Computed values

With SevenNet-0+D3(BJ) (machine-learned potential), we obtain for Li2SnO3 [Cmmm] a unit cell volume (Z = 2) of 125.2 Å³.
Calculations on YPt3B [#166] with DFT-r2SCAN yield a conventional cell volume (hexagonal axes, 15 atoms) of 241.5 Å³.
With EAM (force field), we obtain for MoAu [#166] a cell volume (hexagonal axes) of 99.80 Å³, a number of formula units Z of 3 and a volume per atom of 16.63 Å³.
With DFT-r2SCAN, we obtain for Tb2Ni2In [Cmmm] a unit-cell volume of 203.1 Å³, a number of atoms in the cell of 10 and a volume per atom of 20.31 Å³.
With DFT-r2SCAN, we obtain for YbOs2 [P63/mmc] a volume of the conventional unit cell (12 atoms) of 209.4 Å³.
With DFT-HSE06, we obtain for Sc3MgGa2 [P4/mmm] a volume of the unit cell (6 atoms) of 120.1 Å³.
Calculations on CsNaCaH4 [#107] with DFT-PBEsol yield a cell volume of 271.5 Å³, a number of formula units Z of 2 and a volume per atom of 19.40 Å³.
Calculations on Ca3ZnN2O [#123] with DFT-r2SCAN yield a volume of the unit cell (Z = 1) of 107.8 Å³ and a volume per atom of 15.40 Å³.